DFT results

## monoclinic Rb2SrThS4 [P2/m], strontium on the thorium site, growth conditions giving the lowest defect formation energy
r2SCAN+rVV10 with HSE06 band edges results
remark: further charges may be stable
E_form at the VBM (q = 0): 2.00 eV
E_form at the VBM (q = -1): 2.25 eV
E_form at the VBM (q = -2): 3.52 eV

## cubic Mg6GeO8 [Fm-3m], native germanium interstitial, growth conditions giving the lowest defect formation energy
r2SCAN with HSE06 band edges results
remark: further charges may be stable
E_form at the VBM (q = +4): -10.32 eV
E_form at the VBM (q = +2): -3.73 eV
E_form at the VBM (q = +1): 1.63 eV
E_form at the VBM (q = 0): 6.75 eV

## monoclinic GaAl3N4 [Cm], magnesium substituting for gallium, growth conditions giving the lowest defect formation energy
r2SCAN with HSE06 band edges results
remark: further charges may be stable
E_form at the VBM (q = 0): 2.08 eV
E_form at the VBM (q = -1): 3.03 eV

## trigonal K2TeO3 (potassium tellurite) [P-3], tellurium on the potassium site, 1b site (0, 0, 0.5), under growth conditions most favorable to the defect
r2SCAN with HSE06 band edges results
E_form at the VBM (q = -3): 12.42 eV

## Sr4Se3S [P4/mmm], Br on Se's site, site 1c at 0.5 0.5 0, in the growth that favours it most
r2SCAN+rVV10 with HSE06 band edges results
E_form at the VBM (q = +1): -2.97 eV
E_form at the VBM (q = 0): 0.09 eV

## orthorhombic CaGaO(BO3) [Ccc2], nitrogen substituting for oxygen, 8d (0.2, 0.36, 0.32), at the defect's most favourable chemical potentials
r2SCAN with HSE06 band edges results
E_form at the VBM (q = +3): -0.84 eV
E_form at the VBM (q = 0): 2.67 eV
E_form at the VBM (q = -1): 5.59 eV

## orthorhombic La2CuGaSe5 [Cmc21], lanthanum vacancy, Wyckoff 4a (0, 0.13, 0.38), at the chemical potential limit that most favors the defect
r2SCAN+rVV10 with HSE06 band edges results
E_form at the VBM (q = +1): 2.85 eV
E_form at the VBM (q = -2): 3.30 eV
E_form at the VBM (q = -3): 4.04 eV

## Ba2Y(CO3)2F3 [Pbcn], S on F's site, site 8d at 0.09 0.15 0.58, in the growth that favours it most
r2SCAN with HSE06 band edges results
remark: further charges may be stable
E_form at the VBM (q = 0): 2.41 eV
E_form at the VBM (q = -1): 5.15 eV

## rock-salt CaO [Fm-3m], interstitial Li, in the growth that favours it most
r2SCAN with HSE06 band edges results
E_form at the VBM (q = +1): -1.86 eV
E_form at the VBM (q = 0): 3.41 eV

## CdTe (cadmium telluride), native tellurium interstitial, growth conditions giving the lowest defect formation energy
r2SCAN+rVV10 with HSE06 band edges results
E_form at the VBM (q = +2): 1.43 eV
E_form at the VBM (q = +1): 1.42 eV
E_form at the VBM (q = 0): 1.78 eV

## triclinic Pb5Ti5O14 [P1], fluorine substituting for oxygen, Wyckoff 1a (0.42, 0.78, 0.89), at the chemical potential limit that most favors the defect
r2SCAN with HSE06 band edges results
remark: further charges may be stable
E_form at the VBM (q = +1): 0.36 eV

## monoclinic SrGa2O4 (strontium gallate) [P21/c], lithium substituting for strontium, Wyckoff site 4e at 0.22, 0.61, 0.23, growth conditions giving the lowest defect formation energy
r2SCAN with HSE06 band edges results
remark: further charges may be stable
E_form at the VBM (q = +3): 2.55 eV
E_form at the VBM (q = +1): 2.40 eV
E_form at the VBM (q = 0): 2.13 eV
E_form at the VBM (q = -1): 3.73 eV

## triclinic Ca4TiN4 [P-1], cobalt substituting for titanium, growth conditions giving the lowest defect formation energy
r2SCAN with HSE06 band edges results
E_form at the VBM (q = -3): 8.69 eV

## tetragonal K4Nb8SiO18(PO4)4 [P-4m2], fluorine substituting for oxygen, 2g position, fractional coordinates 0, 0.5, 0.75, growth environment where the defect forms most readily
r2SCAN with HSE06 band edges results
remark: further charges may be stable; By its imaginary polar vibration the perfect crystal would distort at 0 K, and these numbers are for the undistorted form
E_form at the VBM (q = +1): -3.23 eV

## delafossite AgScO2 [R-3m], Sr on Ag's site, in equilibrium with the phases into which the crystal would decompose
r2SCAN with HSE06 band edges results
remark: further charges may be stable
E_form at the VBM (q = +1): 0.51 eV

## cubic Y3Cu3Sb4 [I-43d], magnesium substituting for yttrium, growth conditions giving the lowest defect formation energy
r2SCAN with HSE06 band edges results
E_form at the VBM (q = 0): 0.94 eV
E_form at the VBM (q = -1): 0.95 eV

## orthorhombic ZnSiAsP [I212121], aluminum substituting for silicon, growth conditions giving the lowest defect formation energy
r2SCAN with HSE06 band edges results
E_form at the VBM (q = +1): 1.59 eV
E_form at the VBM (q = 0): 0.87 eV
E_form at the VBM (q = -1): 0.91 eV

## hexagonal WMoTe2Se2 [P-6m2], niobium substituting for molybdenum, growth conditions giving the lowest defect formation energy
r2SCAN+rVV10 with HSE06 band edges results
E_form at the VBM (q = 0): 0.62 eV
E_form at the VBM (q = -1): 0.87 eV

## orthorhombic SiP2 [Pbam], interstitial H, in the growth that favours it most
r2SCAN+rVV10 with HSE06 band edges results
E_form at the VBM (q = +1): 0.20 eV
E_form at the VBM (q = 0): 1.69 eV
E_form at the VBM (q = -1): 2.98 eV

## Cu2Ga2Te3S [C2], Ga vacancy, in the growth that favours it most
r2SCAN+rVV10 with HSE06 band edges results
remark: further charges may be stable
E_form at the VBM (q = 0): 2.19 eV
E_form at the VBM (q = -1): 2.22 eV
E_form at the VBM (q = -2): 2.58 eV
E_form at the VBM (q = -3): 3.25 eV

## chalcopyrite Ga2AsP, carbon substituting for arsenic, growth conditions giving the lowest defect formation energy
r2SCAN with HSE06 band edges results
E_form at the VBM (q = 0): 2.30 eV
E_form at the VBM (q = -1): 2.34 eV

## tetragonal Ba2ZnF6 [I4/mmm], erbium substituting for barium, growth conditions giving the lowest defect formation energy
r2SCAN with HSE06 band edges results
E_form at the VBM (q = +1): -3.98 eV
E_form at the VBM (q = -1): 6.77 eV

## tetragonal Ag2CdSiSe4 [I-42m], nitrogen substituting for selenium, growth conditions giving the lowest defect formation energy
r2SCAN+rVV10 with HSE06 band edges results
remark: further charges may be stable
E_form at the VBM (q = -1): 3.54 eV

## tetragonal AgCuAl2Te4 [I-42m], magnesium substituting for aluminum, growth conditions giving the lowest defect formation energy
r2SCAN+rVV10 with HSE06 band edges results
remark: further charges may be stable
E_form at the VBM (q = -1): 0.62 eV